First-principles data

Crystal; Space group; Method; Remark; ΔE_mix vs. P1 In₂SnS₅ and P1 In₂SnTe₅ [meV per atom]
In2SnTe3S2; P1; PBEsol; doubtful: the cell and its end members may not have kept one structure; 34.34